{"compound": "monoclinic silver indium molybdenum oxide (AgInMoO5)", "space_group": "C2/c", "method": "r²SCAN", "principal EFG component Vzz at the Ag site [×10²¹ V/m²]": -10.3, "quadrupole asymmetry parameter for silver": 0.86, "principal EFG component Vzz at the In site [×10²¹ V/m²]": -26.6, "quadrupole asymmetry parameter for indium": 0.12, "In quadrupolar coupling constant CQ (absolute value) [MHz]": 497, "highest In NQR frequency [MHz]": 82.7}
{"compound": "monoclinic neptunium tin chloride (NpSn2Cl8)", "space_group": "C2/m", "method": "r2SCAN+rVV10", "principal EFG component Vzz at the Sn site [×10²¹ V/m²]": -9.08, "quadrupole asymmetry parameter for tin": 0.88}
{"compound": "monoclinic potassium thallium osmium bromide (KTl2OsBr8)", "space_group": "P2/m", "method": "r2SCAN+rVV10", "principal EFG component Vzz at the K site [×10²¹ V/m²]": 1.14, "quadrupole asymmetry parameter for potassium": 0.67, "K quadrupolar coupling constant CQ (absolute value) [MHz]": 1.67, "highest K NQR frequency [MHz]": 0.895, "principal EFG component Vzz at the Tl site [×10²¹ V/m²]": 10.3, "quadrupole asymmetry parameter for thallium": 0.83}
{"compound": "trigonal ScPd2InGa2 intermetallic", "space_group": "P-3m1", "method": "r²SCAN", "principal EFG component Vzz at the Ga site [×10²¹ V/m²]": 11.0, "quadrupole asymmetry parameter for gallium": 0.00, "Ga quadrupolar coupling constant CQ (absolute value) [MHz]": 45.5, "highest Ga NQR frequency [MHz]": 22.7}
{"compound": "tetragonal rubidium rhodium iridium antimonide (RbRhIrSb2)", "space_group": "I-4m2", "method": "r2SCAN+rVV10", "principal EFG component Vzz at the Rb site [×10²¹ V/m²]": -2.93, "quadrupole asymmetry parameter for rubidium": 0.00, "Rb quadrupolar coupling constant CQ (absolute value) [MHz]": 9.47, "highest Rb NQR frequency [MHz]": 4.73, "principal EFG component Vzz at the Rh site [×10²¹ V/m²]": 3.37, "quadrupole asymmetry parameter for rhodium": 0.00}
{"compound": "orthorhombic zirconium vanadium boride (ZrVB2)", "space_group": "Amm2", "method": "r²SCAN", "principal EFG component Vzz at the Zr site [×10²¹ V/m²]": 1.70, "quadrupole asymmetry parameter for zirconium": 0.89, "Zr quadrupolar coupling constant CQ (absolute value) [MHz]": 7.22, "highest Zr NQR frequency [MHz]": 1.94, "principal EFG component Vzz at the V site [×10²¹ V/m²]": -1.00, "quadrupole asymmetry parameter for vanadium": 0.54}
{"compound": "monoclinic MnCo4Sn6 intermetallic", "space_group": "Cm", "method": "r²SCAN", "principal EFG component Vzz at the Mn site [×10²¹ V/m²]": 3.28, "quadrupole asymmetry parameter for manganese": 0.24, "Mn quadrupolar coupling constant CQ (absolute value) [MHz]": 26.2, "highest Mn NQR frequency [MHz]": 7.76}
{"compound": "trigonal thallium calcium bismuth iodide (TlCaBiI6)", "space_group": "P312", "method": "r2SCAN+rVV10", "principal EFG component Vzz at the Bi site [×10²¹ V/m²]": -0.55, "quadrupole asymmetry parameter for bismuth": 0.00, "Bi quadrupolar coupling constant CQ (absolute value) [MHz]": 5.65, "highest Bi NQR frequency [MHz]": 0.942, "principal EFG component Vzz at the I site [×10²¹ V/m²]": 34.0, "quadrupole asymmetry parameter for iodine": 0.60}
{"compound": "orthorhombic PuSI", "space_group": "Pmmn", "method": "r2SCAN+rVV10", "principal EFG component Vzz at the S site [×10²¹ V/m²]": -0.46, "quadrupole asymmetry parameter for sulfur": 0.56, "S quadrupolar coupling constant CQ (absolute value) [MHz]": 0.764, "highest S NQR frequency [MHz]": 0.402, "principal EFG component Vzz at the I site [×10²¹ V/m²]": -8.96, "quadrupole asymmetry parameter for iodine": 0.22}
{"compound": "orthorhombic RbLa2CuSe3S", "space_group": "Cmcm", "method": "r2SCAN+rVV10", "principal EFG component Vzz at the S site [×10²¹ V/m²]": 7.36, "quadrupole asymmetry parameter for sulfur": 0.45, "S quadrupolar coupling constant CQ (absolute value) [MHz]": 12.4, "highest S NQR frequency [MHz]": 6.38}
{"compound": "rhombohedral La2Co intermetallic", "space_group": "R-3m", "method": "r²SCAN", "principal EFG component Vzz at the La site [×10²¹ V/m²]": 6.78, "quadrupole asymmetry parameter for lanthanum": 0.00, "La quadrupolar coupling constant CQ (absolute value) [MHz]": 33.8, "highest La NQR frequency [MHz]": 7.24, "principal EFG component Vzz at the Co site [×10²¹ V/m²]": -1.13, "quadrupole asymmetry parameter for cobalt": 0.00}
{"compound": "monoclinic C16H12CdN6O4", "space_group": "C2/c", "method": "r2SCAN+rVV10", "principal EFG component Vzz at the Cd site [×10²¹ V/m²]": -3.95, "quadrupole asymmetry parameter for cadmium": 0.43}
{"compound": "Zr2Fe2Co15", "space_group": "R-3m", "method": "r²SCAN", "principal EFG component Vzz at the Zr site [×10²¹ V/m²]": 3.70, "quadrupole asymmetry parameter for zirconium": 0.00, "Zr quadrupolar coupling constant CQ (absolute value) [MHz]": 15.7, "highest Zr NQR frequency [MHz]": 4.72, "principal EFG component Vzz at the Fe site [×10²¹ V/m²]": 0.22, "quadrupole asymmetry parameter for iron": 0.00}
{"compound": "monoclinic Cs2US2Cl4", "space_group": "C2/m", "method": "r2SCAN+rVV10", "principal EFG component Vzz at the Cs site [×10²¹ V/m²]": 1.14, "quadrupole asymmetry parameter for cesium": 0.62, "Cs quadrupolar coupling constant CQ (absolute value) [MHz]": 0.094, "highest Cs NQR frequency [MHz]": 0.019, "principal EFG component Vzz at the U site [×10²¹ V/m²]": -4.34, "quadrupole asymmetry parameter for uranium": 0.61}
{"compound": "tetragonal Zr4CrBi2 intermetallic", "space_group": "I4/mcm", "method": "r²SCAN", "principal EFG component Vzz at the Zr site [×10²¹ V/m²]": 2.81, "quadrupole asymmetry parameter for zirconium": 0.60, "Zr quadrupolar coupling constant CQ (absolute value) [MHz]": 12.0, "highest Zr NQR frequency [MHz]": 3.39, "principal EFG component Vzz at the Cr site [×10²¹ V/m²]": -1.02, "quadrupole asymmetry parameter for chromium": 0.00}
{"compound": "tetradymite-type Sb2Te2Se", "space_group": "R-3m", "method": "r2SCAN+rVV10", "principal EFG component Vzz at the Te site [×10²¹ V/m²]": -2.16, "quadrupole asymmetry parameter for tellurium": 0.00}
{"compound": "tetragonal NaSbBr2F4", "space_group": "P42/m", "method": "r²SCAN", "principal EFG component Vzz at the F site [×10²¹ V/m²]": 15.2, "quadrupole asymmetry parameter for fluorine": 0.02}
{"compound": "tetragonal ScMg6Ag intermetallic", "space_group": "P4/mmm", "method": "r²SCAN", "principal EFG component Vzz at the Sc site [×10²¹ V/m²]": 0.79, "quadrupole asymmetry parameter for scandium": 0.00, "Sc quadrupolar coupling constant CQ (absolute value) [MHz]": 4.19, "highest Sc NQR frequency [MHz]": 0.897, "principal EFG component Vzz at the Ag site [×10²¹ V/m²]": -1.49, "quadrupole asymmetry parameter for silver": 0.00}
{"compound": "monoclinic rhodium platinum antimonide (Rh2Pt8Sb)", "space_group": "C2/m", "method": "r²SCAN", "principal EFG component Vzz at the Rh site [×10²¹ V/m²]": -1.55, "principal EFG component Vzz at the Sb site [×10²¹ V/m²]": -2.15, "quadrupole asymmetry parameter for antimony": 0.20, "Sb quadrupolar coupling constant CQ (absolute value) [MHz]": 28.3, "highest Sb NQR frequency [MHz]": 8.41}
{"compound": "orthorhombic rubidium cadmium zirconium fluoride (RbCdZrF7)", "space_group": "Cmcm", "method": "r²SCAN", "principal EFG component Vzz at the Zr site [×10²¹ V/m²]": 2.17, "quadrupole asymmetry parameter for zirconium": 0.98, "Zr quadrupolar coupling constant CQ (absolute value) [MHz]": 9.21, "highest Zr NQR frequency [MHz]": 2.44}
{"compound": "BaB2Se4", "space_group": "Cc", "method": "r2SCAN+rVV10", "principal EFG component Vzz at the Ba site [×10²¹ V/m²]": -6.39, "quadrupole asymmetry parameter for barium": 0.29, "Ba quadrupolar coupling constant CQ (absolute value) [MHz]": 36.5, "highest Ba NQR frequency [MHz]": 18.5}
{"compound": "tetragonal calcium palladium silver antimonide (Ca2Pd3AgSb4)", "space_group": "P-4m2", "method": "r²SCAN", "principal EFG component Vzz at the Ca site [×10²¹ V/m²]": 0.90, "quadrupole asymmetry parameter for calcium": 0.25, "Ca quadrupolar coupling constant CQ (absolute value) [MHz]": 0.888, "highest Ca NQR frequency [MHz]": 0.189, "principal EFG component Vzz at the Ag site [×10²¹ V/m²]": -0.67, "quadrupole asymmetry parameter for silver": 0.00}
{"compound": "orthorhombic Pt6Cu5Ga intermetallic", "space_group": "Immm", "method": "r²SCAN", "principal EFG component Vzz at the Ga site [×10²¹ V/m²]": -2.91, "quadrupole asymmetry parameter for gallium": 0.06, "Ga quadrupolar coupling constant CQ (absolute value) [MHz]": 12.0, "highest Ga NQR frequency [MHz]": 6.03}
{"compound": "rhombohedral calcium plutonium zirconium nitride (Ca4Pu3ZrN8)", "space_group": "R-3m", "method": "r²SCAN", "principal EFG component Vzz at the Zr site [×10²¹ V/m²]": 2.89, "quadrupole asymmetry parameter for zirconium": 0.00, "Zr quadrupolar coupling constant CQ (absolute value) [MHz]": 12.3, "highest Zr NQR frequency [MHz]": 3.69}